## hexagonal boron nitride (P6̄m2)
rev-vdW-DF2 results
cell volume (Z = 2): 35.36 Å³

## YAg3P (P4mm)
r2SCAN+SOC results
conventional cell volume: 98.58 Å³
number of formula units Z: 1
volume per atom: 19.72 Å³

## trigonal SrMg₂Bi₂ (P3̄m1)
DFT-PBE results
unit-cell volume (Z = 1): 163.5 Å³

## gallium(III) nitride
PBEsol+D3(BJ) results
unit-cell volume (Z = 2): 45.30 Å³

## layered hexagonal MgMoN₂
SevenNet-0 (machine-learned potential) results
conventional cell volume (Z = 2): 78.94 Å³
volume per atom: 9.867 Å³

## K2AgOBr (P4/mmm)
MACE-MPA-0 (machine-learned potential) results
unit cell volume: 133.1 Å³
number of atoms in the cell: 5
volume per atom: 26.62 Å³

## hexagonal Hf₃Se₄ (P6₃/m)
r2SCAN+rVV10 results
volume of the conventional unit cell (14 atoms): 335.6 Å³
volume per atom: 23.97 Å³

## tetragonal SrRhGe₃ (I4mm)
N12 results
unit cell volume (Z = 2): 194.5 Å³

## Cs2HgSe2 (Pbam)
vdW-DF2 results
conventional cell volume (10 atoms): 447.5 Å³
volume per atom: 44.75 Å³

## MgCd2ZnTe4 (I-4)
rev-vdW-DF2 results
unit-cell volume: 533.9 Å³
number of formula units Z: 2

## NbAs (I41md)
DFT-HSE06 results
cell volume (Z = 4): 138.0 Å³

## BaNbO2N (Pma2)
DFT-HSE06 results
volume of the unit cell (10 atoms): 138.0 Å³

## cubic IrGaGe (F4̄3m)
DFT-r2SCAN results
unit cell volume (12 atoms): 205.1 Å³

## PbFBr (Cmcm)
rVV10 results
unit cell volume: 326.6 Å³
number of formula units Z: 4

## triclinic Fe₃VO₆ (P1)
r2SCAN+U results
unit cell volume: 111.1 Å³
number of formula units Z: 1
volume per atom: 11.11 Å³

## D022-TiGa₃ (I4/mmm)
DFT-PBE results
conventional cell volume (Z = 2): 127.4 Å³

## orthorhombic BaTm₂ZnO₅ (Pnma)
RPBE results
conventional cell volume: 508.0 Å³
number of formula units Z: 4

## monoclinic Mg₂Zn₂Ti₃O₁₀ (C2/c)
DFT-HSE06 results
unit cell volume (Z = 8): 1491 Å³

## tetragonal LaMnSi₃ (I4mm)
DFT-HSE06 results
volume of the conventional unit cell: 172.9 Å³
number of formula units Z: 2

## cubic Hf₄Os₃Pd (Im3̄m)
DFT-PBE results
volume of the unit cell (16 atoms): 281.3 Å³

## trigonal Ti₄W₅ (P3̄m1)
DFT-r2SCAN results
unit cell volume: 144.1 Å³
number of formula units Z: 1

## α-lead monoxide (P4/nmm)
rev-vdW-DF2 results
cell volume: 81.93 Å³
number of formula units Z: 2

## Ni3Si8O19 (P1)
r2SCAN+U results
volume of the conventional unit cell (30 atoms): 432.3 Å³
volume per atom: 14.41 Å³

## hexagonal TlIn₂ (P6/mmm)
DFT-PBE results
volume of the unit cell (Z = 1): 87.24 Å³